PSY (space group Pnma), at 600 kelvin by r2SCAN => median v_g of heat-carrying phonons along the direction of lowest κ 2.3 km s⁻¹, median relaxation time of heat-carrying phonons along the lowest-κ direction 5.8 ps
MnO₆Si₂Zn (space group C2/c), at 600 kelvin by r2SCAN+U => median v_g of heat-carrying phonons along the direction of lowest κ 2.6 km s⁻¹, median relaxation time of heat-carrying phonons along the lowest-κ direction 4.2 ps
matlockite-type gadolinium oxychloride, at 300 kelvin by r2SCAN => median speed of the phonons responsible for heat conduction along the easiest heat-flow direction 2.2 km s⁻¹, median relaxation time τ of the heat carriers in the direction of maximum thermal conductivity 4.6 ps
Sr2FeScO5 (space group Cmc21), at 300 K by r2SCAN+U => median speed of the phonons responsible for heat conduction along the easiest heat-flow direction 2.1 km s⁻¹, median relaxation time τ of the heat carriers in the direction of maximum thermal conductivity 3.9 ps
rubidium 2-thiobarbiturate (space group C2/m), at 300 kelvin by r2SCAN => median speed of the phonons responsible for heat conduction along the easiest heat-flow direction 1.7 km s⁻¹, median relaxation time τ of the heat carriers in the direction of maximum thermal conductivity 1.4 ps
Cu(O2)F (space group C2221), at 300 K by r2SCAN+rVV10 => median speed of the phonons responsible for heat conduction along the easiest heat-flow direction 3.9 km s⁻¹, median relaxation time τ of the heat carriers in the direction of maximum thermal conductivity 5.9 ps
MnRuSe2 (space group P-4m2), at 600 K by r2SCAN+rVV10 => median speed of the phonons responsible for heat conduction along the easiest heat-flow direction 1.8 km s⁻¹, median relaxation time τ of the heat carriers in the direction of maximum thermal conductivity 9.7 ps
Sn2WO5 (space group P21/c), at 600 K by r2SCAN+rVV10 => median v_g of heat-carrying phonons along the direction of lowest κ 1.3 km s⁻¹, median relaxation time of heat-carrying phonons along the lowest-κ direction 5.5 ps